film of IrO2(100) on CaSO4(100) by r²SCAN+rVV10 => minimum distance across the interface d_min 2.16 angstrom, interface dipole potential step ΔV 0.556 eV
Rh3Co4Ru intermetallic [No. 8] by PBEsol+DMFT => largest persistent d-electron local moment in the paramagnet 0.752 μ_B, largest unscreened (instantaneous) d-shell local moment 1.670 μ_B, quasiparticle mass renormalization 1.776
NiO4S [No. 31] by r²SCAN+U => G-modulus 55.3 GPa, Young's modulus 139 GPa, Poisson ratio (ν) 0.26, crystallographic density Dx 4.09 g/cc, bulk modulus (K) 94.7 GPa, universal anisotropy 0.03; vs lab value: NiO4S (orthorhombic (I), Cmcm): density 4.01 g/cm³ (X-ray density, X-ray diffraction)
calcium titanium oxide (Ca3Ti2O7) [No. 36], (110) facet, top layer O (out of CaO), then Ca (out of CaO) and O, from the bulk band edges by r2SCAN meta-GGA => valence band maximum below the vacuum level 6.1 eV